Hf2AlC MAX phase (P63/mmc); DFT (PBEsol); volume of the unit cell (Z = 2): 130.2 Å³
CdHgS2 (Fdd2); Stillinger-Weber (force field); volume of the unit cell: 799.4 Å³; number of formula units Z: 8; volume per atom: 24.98 Å³
Ga2SiTe (I-42d); HSE06 hybrid DFT; volume of the unit cell: 415.9 Å³; number of formula units Z: 4
ThPb (Pm-3m); PET-OMat-S (machine-learned potential); volume of the unit cell (Z = 1): 61.30 Å³
BaCu3Ge2 (P6/mmm); r2SCAN meta-GGA; volume of the unit cell: 111.4 Å³; number of formula units Z: 1
Ga3P2Sb (P3m1); DFT (PBEsol); volume of the unit cell: 136.6 Å³; number of atoms in the cell: 6; volume per atom: 22.77 Å³
Na3Y2USe6 (C2/m); r2SCAN+rVV10; volume of the unit cell (24 atoms): 617.8 Å³
SiB6 (Pm-3m); rev-vdW-DF2; volume of the unit cell: 70.42 Å³; number of atoms in the cell: 7
Mn2PdSn (F-43m); DFT (PBE); volume of the unit cell (16 atoms): 257.8 Å³; volume per atom: 16.11 Å³
HfTiC (P4/nmm); DFT (PBEsol); volume of the unit cell (6 atoms): 75.68 Å³
Mg3Al2N4 (C2/c); r2SCANh; volume of the unit cell (36 atoms): 385.2 Å³
K2PtI2Br4 (I4/mmm); r2SCAN+rVV10; volume of the unit cell: 587.0 Å³; number of formula units Z: 2